Computed values

Si (elemental silicon), phosphorus-bismuth pair (P_Si–Bi_Si); DFT-r2SCAN; double donor level (+2/+1) above Ev: 0.28 eV; donor level (+1/0) above Ev: 0.45 eV
Ag₃BiS₃ (space group P2₁/c, no. 14), sulfur vacancy (V_S), site 4e at 0.44 0.66 0.6; DD-RSH-CAM (remark: further charges may be stable); transition level (+2/0) above Ev: 0.77 eV; transition level (+2/0) below Ec: 1.34 eV; transition level (0/-2) above Ev: 1.76 eV; transition level (0/-2) below Ec: 0.35 eV
BN (boron nitride) (space group F4̄3m, no. 216), carbon-beryllium pair (C_B–Be_B); DFT-HSE06; transition level (0/-2) above Ev: 5.66 eV; transition level (0/-2) below Ec: 0.14 eV
CsOH (space group Pnma), interstitial H; DFT-HSE06; transition level (+1/-1) above Ev: 3.88 eV; transition level (+1/-1) below Ec: 1.54 eV